Calculated properties

- cubic LiSr₂CN₂Br₃ (Fd3̄m): DFT-r2SCAN Li root mean square displacement (1D RMSD) at 298 K 0.197 angstrom, Sr root mean square displacement (1D RMSD) at 298 K 0.124 angstrom, C root mean square displacement (1D RMSD) at 298 K 0.108 angstrom, N root mean square displacement (1D RMSD) at 298 K 0.122 angstrom, Br root mean square displacement (1D RMSD) at 298 K 0.144 angstrom
- HfVGe (I4/mmm): DFT-r2SCAN Hf root mean square displacement (1D RMSD) at 298 K 0.061 angstrom, V root mean square displacement (1D RMSD) at 298 K 0.068 angstrom, Ge root mean square displacement (1D RMSD) at 298 K 0.062 angstrom